Q: What does r2SCAN+rVV10 give for scandium monochloride (R-3m)?
A: The total moment μ_tot is 0.85 μB per formula unit.

Q: What does r2SCAN give for KPt4Ga4 (I422)?
A: The total moment μ_tot is 0.00 μB per formula unit.